Simulation summary

Calculations on Sr2Cu6P3 in P-62m with r²SCAN yield an unscreened intraband plasma energy of 2.69 eV, a smallest principal Drude plasma energy ħω_p of 1.00 eV, a lowest bulk plasmon energy of 14.18 eV, an onset of interband transitions of 0.39 eV, a fraction of incident sunlight absorbed by an opaque specimen of 56 % and a visible light transmission (VLT) through a 10 nm film of 37 %.
With r²SCAN, we obtain for the (101) surface of LaNiCuSn2 in P4/nmm (no spin) a surface energy per unit area of 1.13 J/m².